Calculated properties

Calculations on rhombohedral Li3Sb5O13 (R3) with r2SCAN yield a net spin moment of 0.00 μ_B/atom.